Calculated properties

At the OFR2 level, SrCaMgPSb (Cmc2_1, no. 36) shows a unit cell volume of 557.6 Å³ and a number of atoms in the cell of 20.
At the r²SCAN level, MnW2O7 (R-3, no. 148) shows a unit cell volume (hexagonal axes) of 593.7 Å³ and a number of formula units Z of 3.
According to r²SCAN, Hf2Cd3In2Sn (Pmmm, no. 47) has a unit cell volume (Z = 1) of 169.6 Å³.
At the r²SCAN level, Ba3Sr3P3ICl2 (Cm, no. 8) shows a unit cell volume (24 atoms) of 830.9 Å³.
According to LDA, TiInCl6 (R-3) has a unit cell volume (hexagonal axes) of 521.0 Å³ and a number of formula units Z of 3.
According to AFQMC, B3 BeTe has a unit cell volume (Z = 4) of 178.5 Å³.
At the optB88-vdW level, SrPdAs (Cmcm, no. 63) shows a unit cell volume of 291.3 Å³ and a number of formula units Z of 4.
At the PET-OMat-S (machine-learned potential) level, Ge (P43212) shows a unit cell volume of 260.0 Å³ and a number of atoms in the cell of 12.